DFT results

Calculations on Sc2GaAl3N6 (P3m1) with DFT (r2SCAN) yield a calculated bandgap of 1.47 eV.
With DFT (r2SCAN), we obtain for Ba5Zn intermetallic (C2/m, monoclinic) a PDOS(E_F) of barium 5d orbitals per eV per atom of Ba of 0.95 and a PDOS(E_F) of zinc 3d orbitals per eV per atom of Zn of 0.007.
Calculations on rubidium potassium nickel bromide (RbKNiBr4) (P2_1/m, monoclinic) with r²SCAN+U+rVV10 yield a calculated bandgap of 2.53 eV.
Calculations on the (100) surface of La3Pt4In7 (C2/m) with DFT (r2SCAN) yield a work function φ of 3.31 eV.
With DFT (r2SCAN), we obtain for Zr4IrAg intermetallic (P4/mmm, tetragonal) a C11 of 175 GPa, a C12 of 116 GPa, a C13 of 103 GPa, a C33 of 158 GPa, a C44 of 69.6 GPa and a C66 of 47.8 GPa.
With r²SCAN+U, we obtain for CrCs2H4F10 (P2_1/c, monoclinic) a K_0 of 17 GPa.
Calculations on the (11-20) face of ordered Cd0.4Zn0.6S0.4Se0.6 (R3m, rhombohedral) (8.0 Å film) with DFT (r2SCAN) yield a calculated direct gap E_g,dir of 2.201 eV.
Calculations on rubidium actinium neptunium telluride (Rb4Ac3NpTe8) (R-3m, rhombohedral) with r²SCAN+rVV10 yield a mean Bader atomic volume of rubidium of 30.5 Å^3, a mean Bader atomic volume of actinium of 27.7 Å^3, a mean Bader atomic volume of neptunium of 25.0 Å^3 and a mean Bader atomic volume of tellurium of 55.1 Å^3.